Crystal	Symmetry	System	Method	Remark	Result
Sr4Pd	I4/mmm	-	r²SCAN+rVV10	-	Im ε_inter at ħω = 0.5 eV 57; Im ε_inter at ħω = 0.75 eV 48; Im ε_inter at ħω = 1 eV 32; Im ε_inter at ħω = 1.25 eV 23; Im ε_inter at ħω = 1.5 eV 11; Im ε_inter at ħω = 2 eV 6.2
Ir2Rh	Immm, #71	(001) face, 12.1 Å film	v2-sregTM	-	work function 4.87 eV
Rb2PoSe4	C2/m, #12	-	HSE06	-	calculated minimum direct energy gap 1.88 eV; calculated E_g^SOC 1.56 eV; calculated minimum direct band gap with spin-orbit coupling 1.82 eV
HgScTc2O8	P-3m1, #164	-	r²SCAN+rVV10	-	shortest Tc–O distance 1.69 Å; shortest Sc–O distance 2.08 Å; shortest Hg–O distance 3.10 Å
Sr3Ta2TiO9	P-3m1	-1.6% uniaxial strain along [11-20]	HSE06	-	calculated electronic band gap 0.00 eV
Y2MgGeO6	Pmc2_1, #26	-	r2SCAN	-	modulus of elasticity in shear 77 GPa; modulus of elasticity in tension 195 GPa
kesterite Ag2ZnSnS4	-	at 2 GPa	PET-OMAD-S (machine-learned potential)	without LO-TO splitting	highest optical phonon frequency at Γ 345 cm-1
La2Mn2O5	Pbam, #55	-	HSE06	-	net magnetic moment μ 0.89 Bohr magnetons per atom
PbS	Cmcm, #63	-	r²SCAN+rVV10	-	exfoliation energy normalised by in-plane area 29.1 meV/Å^2; exfoliation energy without dispersion correction 12.08 meV/Å^2
Cs3LaY2S6	C2/m	-	r²SCAN+rVV10 shifted to the HSE06 gap	-	n_∞ 2.15; ε_∞ 4.64; refractive index at 589 nm 2.25; long-wavelength birefringence 0.058; birefringence at a wavelength of 589 nm 0.072; Abbe no. 15
MgCd7O8	P3m1	Ni on Mg's site	the study of a defect in HSE06 (with r²SCAN's lattice and size correction)	-	depth of the defect donor level from the conduction band edge (HSE06 hybrid functional) 0.34 eV; min(E_T − E_V, E_C − E_T) for the deepest defect level in HSE06 0.34 eV
LiFeMoO4Cl	P21/m	-	r²SCAN+U shifted to the HSE06 gap	-	n_∞ 1.96; ε_∞ 3.86; refractive index at 589 nm 2.03; long-wavelength birefringence 0.061; birefringence at a wavelength of 589 nm 0.096; Abbe no. 16
ordered CaHf0.5Zr0.5N2	P2/m, #10	at 600 K	r2SCAN	-	frequency ω at which the normalized cumulative κ_L reaches 50% 106 cm-1; frequency ω at which the normalized cumulative κ_L reaches 90% 328 cm-1
MoRhCu4	F-43m, #216	-	HISS	-	electronic DOS in a window of about ±0.2 eV centered on the Fermi energy 0.503 states/eV per atom
Ba7Zr(BO3)6	R-3	interstitial O, in the growth that favours it most	r²SCAN with HSE06 band edges	further charges may be stable	ΔE_f(q = +1) with the Fermi energy at the VBM 1.28 eV; ΔE_f(q = 0) with the Fermi energy at the VBM 2.09 eV; ΔE_f(q = -1) with the Fermi energy at the VBM 4.73 eV; ΔE_f(q = -2) with the Fermi energy at the VBM 7.48 eV
NaTaO2	P6_3/mmc, #194	-	r²SCAN shifted to the HSE06 gap	-	refractive index at 589 nm (E ⊥ c) 3.19; n_c(589 nm) 2.06
Sc12Co5Bi	Immm, #71	-	r2SCAN	-	bismuth electric field gradient (V_zz) -9.47 ×10²¹ V/m²; asymmetry parameter of the electric field gradient at Bi 0.83; modulus of the bismuth nuclear quadrupole coupling e²Qq/h 96.6 MHz; highest Bi NQR frequency 15.2 MHz
Cu3ZnW4O16	P1	-	r2SCAN	-	second-order elastic constant C24 -14.5 GPa; second-order elastic constant C25 -24.2 GPa; second-order elastic constant C26 -44.5 GPa; second-order elastic constant C34 -26.5 GPa; second-order elastic constant C35 -39.2 GPa; second-order elastic constant C36 -15.5 GPa
Hf2RhGe	P2_1/m, #11	-	r2SCAN	-	calculated E_g^SOC 0.00 eV
LaCuTeS	P2_1/c, #14	H_{i}, in the growth that favours it most	r²SCAN with HSE06 band edges	-	ΔE_f(q = +1) with the Fermi energy at the VBM 1.35 eV; ΔE_f(q = 0) with the Fermi energy at the VBM 1.73 eV; ΔE_f(q = -1) with the Fermi energy at the VBM 2.35 eV
Au5Bi2Sb2	C2/m, #12	-	r²SCAN+rVV10	-	intensity reflection coefficient at 450 nm 66 %; intensity reflection coefficient at 550 nm 71 %; intensity reflection coefficient at 633 nm 73 %; intensity reflection coefficient at 650 nm 73 %
Mn3PtS8	R-3m	-	r²SCAN+rVV10	-	Curie–Weiss temperature 44 K
Cs3Au3As2	R-3m, #166	-	r²SCAN+rVV10 shifted to the HSE06 gap	-	n_∞ 2.72; ε_∞ 7.42; refractive index at 589 nm 3.28; long-wavelength birefringence 0.103; birefringence at a wavelength of 589 nm 0.210; optical absorption edge at 1 μm⁻¹ (direct transitions only) 1.99 eV
ScZrTaO6	P4_2nm, #102	-	r2SCAN	-	effective LO phonon energy ħω_LO 85 meV
Na3La9O3(BO3)8	P-62m, #189	at 600 K	r2SCAN	-	median free path ℓ of the phonons that carry heat 12 nm; median group speed of heat-conducting phonon modes 2.8 km/s; median lifetime of the phonons responsible for heat conduction 2.9 ps
CrSnSe3	P2_1/m, #11	(001) face, top layer Se, then Se and Sn	r²SCAN+rVV10	-	local moment on the chromium atoms nearest the surface 2.98 Bohr magnetons
Y3AgS	Pnma, #62	-	r²SCAN+rVV10	-	silver electric field gradient (V_zz) -7.90 ×10²¹ V/m²; asymmetry parameter of the electric field gradient at Ag 0.74; sulfur electric field gradient (V_zz) -0.68 ×10²¹ V/m²; asymmetry parameter of the electric field gradient at S 0.70; modulus of the sulfur nuclear quadrupole coupling e²Qq/h 1.15 MHz; highest S NQR frequency 0.617 MHz
orthorhombic perovskite YInO3	-	(001) face	r²SCAN+rVV10	-	surface energy σ 1.61 J m⁻²
Sr2AsF	R-3m, #166	-	HSE06	-	V/N 26.4 Å^3/atom
TiNbZn4	F-43m, #216	-	PBEsol+SOC	-	electronic DOS in a window of about ±0.2 eV centered on the Fermi energy 1.126 states/eV per atom
MgB	R-3m	-	r²SCAN+rVV10	-	formation enthalpy -0.13 eV atom⁻¹
ordered MgSn0.5Si0.5O3	R3, #146	-	r2SCAN	-	bulk elastic modulus 178 GPa